Computed values

When monoclinic Cr$_4$AlInB$_4$ in C2/m is calculated with SevenNet-l3i5 (machine-learned potential), the cell volume is 207.0 Å³, the number of formula units Z is 2 and the volume per atom is 10.35 Å³.